DFT results

We ran r²SCAN on Ca2Ni3CuSn4 (P-4m2) and found that its absorption of a small sphere in water (400 to 700 nm) is 27 μm²/μm³ and its absorption of a small sphere in water (700 to 1350 nm) is 6.1 μm²/μm³.

We ran r2SCAN+rVV10 on Cs<sub>2</sub>Ag<sub>2</sub>BaCl<sub>6</sub> (C2/m, no. 12) and found that its electron density of states mass is 0.49 m_e, its effective density of conduction states at 300 K is 8.5e+18 per cm³, its distance to the next conduction band is 1.42 eV, its hole mass is 2.8 m_e, its hole density of states mass is 3.0 m_e and its effective density of valence states at 300 K is 1.3e+20 per cm³.

When P63/mmc PtSb(10-11) on P42/mnm TiO2(100) is calculated with r2SCAN+rVV10, the shortest distance across is 2.10 Å and the interface dipole is -0.50 eV.

When a missing In atom (VIn) in 2H delafossite CuInO<sub>2</sub> is calculated with r2SCAN with HSE06 band edges (remark: further charges may be stable), the transition level above valence band (-2/-3) is 1.51 eV and the transition level below conduction band (-2/-3) is 0.17 eV.

We ran r²SCAN on Ga<sub>2</sub>Al<sub>2</sub>N<sub>3</sub>As (Pm, no. 6) and found that its volume is 13 Å³ per atom.

We ran PBEsol+DMFT on Ni5Co2SiGe3 (P3m1) and found that its largest lasting moment of a d shell in the paramagnet is 0.254 μB, its largest instantaneous moment of a d shell is 1.427 μB and its mass enhancement of the quasiparticles is 1.405.

We ran r2SCAN+rVV10 on rhombohedral RbLaS2(0001) grown on rhombohedral antimony triiodide (0001) and found that its work of separation is 0.189 J/m², its shortest distance across is 3.79 Å and its interface dipole is -1.60 eV.

When KIn<sub>3</sub>O<sub>2</sub>F<sub>6</sub> (P-3m1, no. 164) is calculated with r²SCAN, the nearest neighbours (In–O) is 2.08 Å, the nearest neighbours (In–F) is 2.16 Å and the nearest neighbours (K–F) is 2.65 Å.

When NiCo<sub>5</sub>S<sub>8</sub> (F-43m, no. 216) (at 300 K) is calculated with r²SCAN, the median free path (heat carriers) is 85 nm, the median speed (heat carriers) is 3.2 km/s and the median lifetime (heat carriers) is 23 ps.

When TiO2 (anatase, I41/amd) is measured, the smallest direct gap is 3.5 eV. When TiO<sub>2</sub>-II (Pbcn, no. 60) is calculated with DD-RSH-CAM, the theoretical smallest direct gap is 4.942 eV.

We ran r2SCAN+U on BiMnIrO6 (P42nm) and found that its mean on site force constant (Bi) is 303 N/m, its mean on site force constant (Mn) is 211 N/m, its mean on site force constant (Ir) is 605 N/m and its mean on site force constant (O) is 176 N/m.

When Tl<sub>2</sub>Mn<sub>2</sub>O<sub>7</sub> (Fd-3m, no. 227) is calculated with r2SCAN+U, the sizes of spin moments (with spin-orbit coupling, Mn) is 2.70 μB and the net spin moment (with spin-orbit coupling) is 6.00 μB per formula unit.

When Y8C3O2 (C2/m) is calculated with r²SCAN, the reflectance (450 nm) is 32 %, the reflectance (550 nm) is 35 %, the reflectance (633 nm) is 37 % and the reflectance (650 nm) is 36 %.

When Ti<sub>2</sub>Rh<sub>3</sub>Zn (P-3m1, no. 164) is calculated with r²SCAN, the unscreened plasma energy of free electrons is 2.62 eV, the lowest plasmon is 12.92 eV, the sunlight absorbed by an opaque piece is 47 %, the daylight through a 10 nm film is 21 %, the width of hyperbolic range is 0.00 eV and the mean interband ε2 from 800 to 2500 nm is 29.

We ran r²SCAN on TiV<sub>3</sub>C<sub>2</sub>P<sub>2</sub> (P3m1, no. 156) and found that its formation energy is -0.9 eV per atom.

We ran r²SCAN on interstitial P in Zr3Al3C5 (P63/mmc) (remark: with one C atom pushed out of its site) and found that its binding energy of one added P atom is -4.02 eV and its volume that one added P atom takes up is 17.8 Å³.

When HgBrI (Cmc2<sub>1</sub>, no. 36) (at 4 GPa) is calculated with MACE-MPA-0+D3(BJ) (machine-learned potential), the volume is 29 Å³ per atom.

When SrCu<sub>3</sub>Al<sub>2</sub> (Cmmm, no. 65) is calculated with r²SCAN, the bulk modulus is 85 GPa.

When FeAlCrO<sub>4</sub> (C2/c, no. 15) is calculated with r2SCAN+U and HSE06, the strongest infrared line is 427 cm-1, the strongest infrared line's intensity is 885 km/mol, the total infrared intensity is 5458 km/mol and the highest polar longitudinal frequency is 766 cm-1.

When AgAlSe<sub>2</sub> (P-4m2, no. 115) is calculated with r2SCAN+rVV10, the bulk over shear modulus is 3.76, the longitudinal sound speed is 4.11 km/s, the transverse sound speed is 1.82 km/s, the mean sound speed is 2.06 km/s, the Debye temperature is 212 K and the minimum lattice thermal conductivity is 0.52 W/(m K).

We ran r²SCAN on a Ge–Ge defect pair (GeAl–GeAl) in AlN and found that its metastable transition level above valence band (+2/+1) is 3.89 eV, its metastable transition level above valence band (+1/0) is 3.15 eV and its metastable transition level above valence band (0/-1) is 4.70 eV.

When Ba<sub>4</sub>Ge<sub>2</sub>Bi<sub>5</sub> (P2/m, no. 10) is calculated with r2SCAN+rVV10, the mean interband ε2 from 800 to 2500 nm is 23.

When MnNi<sub>3</sub>Ga (C2/c, no. 15) is calculated with r²SCAN, the states at the Fermi level per eV per atom of its element (Mn 3d) is 0.37, the states at the Fermi level per eV per atom of its element (Ni 3d) is 0.55, the states at the Fermi level per eV per atom of its element (Ga 4s) is 0.046 and the states at the Fermi level per eV per atom of its element (Ga 4p) is 0.27.

We ran HSE06+D3 on C<sub>6</sub>H<sub>10</sub>Br<sub>2</sub>N<sub>2</sub>Pt (P2<sub>1</sub>/c, no. 14) (at 4 GPa) and found that its theoretical band gap is 3.6 eV.